TlIn5Se7 in #11, V_Tl×, under thallium-rich conditions by r²SCAN+rVV10 -> E_form 1.25 eV
In5AlAs4Sb2 in #1, Cu_i×, vs. pure elements, 24 atoms/cell by PBEsol+D3(BJ) (remark: doubtful: it includes the strain energy of another functional's geometry) -> E_form 1.19 eV
ordered Hf0.875Ti0.125C in #12, V_C× (site 3 of 3), vs. pure elements, 32 atoms/cell by r²SCAN-L (remark: doubtful: it includes the strain energy of another functional's geometry) -> E_form 1.75 eV
InGa2Al3Sb6 in #8, H_i×, vs. pure elements, 36 atoms/cell by r²SCAN+SOC (remark: doubtful: it includes the strain energy of another functional's geometry) -> E_form 1.48 eV